{"formula": "NiNb₄C₂", "sg": "Cmcm", "xc": "DFT-r2SCAN", "reflectance at 450 nm [%]": 49, "reflectance at 550 nm [%]": 51, "reflectance at 633 nm [%]": 54, "reflectance at 650 nm [%]": 54}
{"formula": "CrKBrCl₂", "sg": "P4/mmm", "xc": "r²SCAN+U+rVV10", "reflectance at 450 nm [%]": 5, "reflectance at 550 nm [%]": 2, "reflectance at 633 nm [%]": 1, "reflectance at 650 nm [%]": 1}
{"formula": "Zr3NiPt2Zn2Al", "sg": "Amm2", "xc": "DFT-r2SCAN", "reflectance at 450 nm [%]": 53, "reflectance at 550 nm [%]": 57, "reflectance at 633 nm [%]": 61, "reflectance at 650 nm [%]": 60}
{"formula": "Sn₃AuCu₄La₂", "sg": "P-4m2", "xc": "DFT-r2SCAN", "reflectance at 450 nm [%]": 46, "reflectance at 550 nm [%]": 50, "reflectance at 633 nm [%]": 52, "reflectance at 650 nm [%]": 53}